monoclinic Fr2CrCl5·4H2O [C2/c] | r²SCAN+U | unit cell volume: 1504 Å³ | number of atoms in the cell: 80
tetragonal Hf2FeMg [P4/mmm] | PET-OMat-S (machine-learned potential) | unit cell volume: 77.01 Å³ | number of formula units Z: 1
WSnO4 [Pnna] | CHGNet 0.3.0 (machine-learned potential) | unit cell volume (24 atoms): 346.7 Å³ | volume per atom: 14.44 Å³
orthorhombic BaTiRhP2 [F222] | SevenNet-l3i5 (machine-learned potential) | unit cell volume: 424.4 Å³ | number of formula units Z: 4